Computed values

- chromium tungsten oxide (Cr₂W₃O₁₂) (R3̄, rhombohedral): r2SCAN+U electric field gradient V_zz at W 6.98 ×10²¹ V/m², (V_xx − V_yy)/V_zz at the W site 0.79
- CsAlH₅As₃O₁₂ (Cc, monoclinic): r2SCAN electric field gradient V_zz at Cs 11.5 ×10²¹ V/m², (V_xx − V_yy)/V_zz at the Cs site 0.60, Cs NQCC (absolute value) 0.953 MHz, highest-frequency Cs NQR line 0.197 MHz, electric field gradient V_zz at Al 0.75 ×10²¹ V/m², (V_xx − V_yy)/V_zz at the Al site 0.83